crystal, symmetry, case, theory, remark, result
Sr4Se3Te, I4/mmm, on the lattice of Ba4Se3Te, ωB97X, -, computed E_g^dir 7.096 eV
GaAlSb2, I-42d, "Al vacancy, in the growth that favours it most", r2SCAN+rVV10 with HSE06 band edges, further charges may be stable, energy of defect formation with the Fermi level at the gap centre 1.70 eV